Within r2SCAN meta-GGA, NpCaO2Br (P2_1/m, no. 11) is found to have a cohesive energy of 5.73 eV/atom, a density of 5.99 g/cm³ and a formation energy with spin-orbit coupling of -2.999 eV/atom.

Within r2SCAN+rVV10, HfS2I2 (C2/m, no. 12) is found to have a cohesive energy of 4.20 eV/atom, a density of 5.31 g/cm³ and a formation energy with spin-orbit coupling of -1.036 eV/atom.

Cs3NpSb2Te6 (C2/m) was studied in r2SCAN+rVV10, where its cohesive energy equals 3.21 eV/atom, its density equals 5.73 g/cm³ and its formation energy with spin-orbit coupling equals -0.865 eV/atom.

Within AFQMC, Li2AgPSeS3 (Cm) is found to have a cohesive energy of 3.447 eV/atom.

Within r2SCAN meta-GGA, CsHg(CO3)2 (C2/c) is found to have a cohesive energy of 4.58 eV/atom, a density of 4.38 g/cm³ and a formation energy with spin-orbit coupling of -1.241 eV/atom.

U2Na3KSe6 (C2/m, no. 12) was studied in r2SCAN+rVV10, where its cohesive energy equals 4.21 eV/atom, its density equals 5.40 g/cm³ and its formation energy with spin-orbit coupling equals -1.496 eV/atom.

CaSr2Ba8 (C2/m, no. 12) was studied in r2SCAN meta-GGA, where its cohesive energy equals 2.01 eV/atom and its density equals 3.20 g/cm³.

URa2O3N (Immm, no. 71) was studied in r2SCAN meta-GGA, where its cohesive energy equals 5.85 eV/atom, its density equals 9.18 g/cm³ and its formation energy with spin-orbit coupling equals -2.769 eV/atom.

CdAg4Ge2S7 (Cc, no. 9) (nonmagnetic calculation) was studied in r2SCAN+rVV10, where its cohesive energy equals 3.46 eV/atom.

Within r2SCAN+rVV10, CuBa3 (Cmcm, no. 63) is found to have a cohesive energy of 2.63 eV/atom and a density of 4.20 g/cm³.

Within r2SCAN meta-GGA, CrHgPoO6 (C2/c, no. 15) is found to have a cohesive energy of 3.67 eV/atom, a density of 6.96 g/cm³ and a formation energy with spin-orbit coupling of -1.023 eV/atom.